DFT results

* chalcopyrite-type CuInTe₂: HSE06+D3 volume of the unit cell (Z = 4) 463.5 Å³, volume per atom 28.97 Å³
* Li2Ni3RuO8 in Cm: r²SCAN+U cell volume 275.2 Å³, number of atoms in the cell 28, volume per atom 9.830 Å³
* ThMgCo₄ in No. 216: r²SCAN cell volume (24 atoms) 357.6 Å³
* CsEr₃Se₅ in No. 62: r²SCAN+rVV10 unit cell volume 1082 Å³, number of atoms in the cell 36
* Sc5Sb in Cmmm: GGA-PBEsol cell volume V (Z = 2) 269.0 Å³
* HfTaC₂ in No. 166: GGA-PBE unit cell volume (hexagonal axes) 141.8 Å³, number of formula units Z 3
* CuBe2AlS4 in Pc: GGA-PBE volume of the conventional unit cell (Z = 2) 264.3 Å³
* InBP₂ in No. 115: GGA-PBEsol unit cell volume 70.02 Å³, number of formula units Z 1